Formula  Symmetry  Method  Result
Pt3Ag2Au  P-3m1, trigonal  r2SCAN meta-GGA  occupation n_5d per Pt atom 9.1; Pt 5d-band center vs. E_F (occupied states) -2.80 eV; occupation n_4d per Ag atom 9.8; Ag 4d-band center vs. E_F (occupied states) -4.45 eV; occupation n_5d per Au atom 9.7; Au 5d-band center vs. E_F (occupied states) -4.21 eV
La6MgZn5  Immm, orthorhombic  r2SCAN meta-GGA  occupation n_5d per La atom 2.7; La 5d-band center vs. E_F (occupied states) -1.47 eV; occupation n_4f per La atom 0.1; La 4f-band center vs. E_F (occupied states) -0.87 eV; occupation n_3d per Zn atom 9.9; Zn 3d-band center vs. E_F (occupied states) -7.15 eV
Sr2Sc2Sn2O  I4/mmm, tetragonal  r2SCAN meta-GGA  occupation n_2p per O atom 5.1; O 2p-band center vs. E_F (occupied states) -5.51 eV
YSbOSe2  P4/nmm, tetragonal  r²SCAN+rVV10  occupation n_2p per O atom 4.9; O 2p-band center vs. E_F (occupied states) -4.04 eV; occupation n_4p per Se atom 4.6; Se 4p-band center vs. E_F (occupied states) -3.14 eV
C13H15BrNO5Re  P-1, triclinic  r²SCAN+rVV10  occupation n_2p per N atom 3.6; barycentre of the filled part of the N 2p band referenced to the valence band edge E_v -5.38 eV; occupation n_1s per H atom 0.7; barycentre of the filled part of the H 1s band referenced to the valence band edge E_v -5.69 eV; occupation n_5d per Re atom 5.7; barycentre of the filled part of the Re 5d band referenced to the valence band edge E_v -2.26 eV
U2Os3Si5  C2/c, monoclinic  r2SCAN meta-GGA  occupation n_6d per U atom 2.9; U 6d-band center vs. E_F (occupied states) -3.47 eV; occupation n_5f per U atom 2.9; U 5f-band center vs. E_F (occupied states) -0.73 eV; occupation n_5d per Os atom 7.1; Os 5d-band center vs. E_F (occupied states) -3.12 eV
ScFe2Si2  Pbcm  r2SCAN meta-GGA  occupation n_3d per Sc atom 2.0; barycentre of the filled part of the Sc 3d band referenced to the valence band edge E_v -2.51 eV; occupation n_3d per Fe atom 7.0; barycentre of the filled part of the Fe 3d band referenced to the valence band edge E_v -2.21 eV; occupation n_3p per Si atom 3.0; barycentre of the filled part of the Si 3p band referenced to the valence band edge E_v -3.94 eV
Ca4N2Te  Cmcm  r2SCAN meta-GGA  occupation n_2p per N atom 4.9; barycentre of the filled part of the N 2p band referenced to the valence band edge E_v -0.66 eV; occupation n_5s per Te atom 1.8; barycentre of the filled part of the Te 5s band referenced to the valence band edge E_v -10.88 eV; occupation n_5p per Te atom 5.3; barycentre of the filled part of the Te 5p band referenced to the valence band edge E_v -2.53 eV
Gd3Co3Ga  Cmcm, orthorhombic  r2SCAN meta-GGA  occupation n_5d per Gd atom 2.2; Gd 5d-band center vs. E_F (occupied states) -2.04 eV; occupation n_4f per Gd atom 7.0; Gd 4f-band center vs. E_F (occupied states) -5.29 eV; occupation n_3d per Co atom 7.8; Co 3d-band center vs. E_F (occupied states) -2.23 eV
Pd3PtSe4  P42/m, tetragonal  r2SCAN meta-GGA  occupation n_4d per Pd atom 9.0; Pd 4d-band center vs. E_F (occupied states) -2.30 eV; occupation n_5d per Pt atom 8.8; Pt 5d-band center vs. E_F (occupied states) -2.19 eV; occupation n_4p per Se atom 4.3; Se 4p-band center vs. E_F (occupied states) -3.43 eV
Cs2NpO2(SO4)2  P21/c, monoclinic  r²SCAN+U  occupation n_5p per Cs atom 6.0; barycentre of the filled part of the Cs 5p band referenced to the valence band edge E_v -5.69 eV; occupation n_6d per Np atom 1.7; barycentre of the filled part of the Np 6d band referenced to the valence band edge E_v -3.89 eV; occupation n_5f per Np atom 3.7; barycentre of the filled part of the Np 5f band referenced to the valence band edge E_v -1.58 eV
Rh2Pt3Cu  P4/mmm, tetragonal  r2SCAN meta-GGA  occupation n_4d per Rh atom 8.2; Rh 4d-band center vs. E_F (occupied states) -2.85 eV; occupation n_5d per Pt atom 8.9; Pt 5d-band center vs. E_F (occupied states) -3.61 eV; occupation n_3d per Cu atom 9.7; Cu 3d-band center vs. E_F (occupied states) -2.46 eV
Sr3AlO4F  I4/mcm, tetragonal  r2SCAN meta-GGA  occupation n_3p per Al atom 0.7; barycentre of the filled part of the Al 3p band referenced to the valence band edge E_v -2.58 eV; occupation n_2p per O atom 5.3; barycentre of the filled part of the O 2p band referenced to the valence band edge E_v -1.60 eV; occupation n_2p per F atom 5.7; barycentre of the filled part of the F 2p band referenced to the valence band edge E_v -4.65 eV
Mg5AgIn2  Imm2  r2SCAN meta-GGA  occupation n_4d per Ag atom 9.9; Ag 4d-band center vs. E_F (occupied states) -5.25 eV; occupation n_5s per In atom 1.6; In 5s-band center vs. E_F (occupied states) -5.75 eV; occupation n_5p per In atom 3.3; In 5p-band center vs. E_F (occupied states) -2.96 eV
TiMo2NiP4  P-3m1, trigonal  r2SCAN meta-GGA  occupation n_3p per P atom 3.6; P 3p-band center vs. E_F (occupied states) -4.51 eV
Gd3Cu4Sn4  Immm  r2SCAN meta-GGA  occupation n_5d per Gd atom 2.3; Gd 5d-band center vs. E_F (occupied states) -2.37 eV; occupation n_4f per Gd atom 7.0; Gd 4f-band center vs. E_F (occupied states) -5.56 eV; occupation n_3d per Cu atom 9.7; Cu 3d-band center vs. E_F (occupied states) -3.09 eV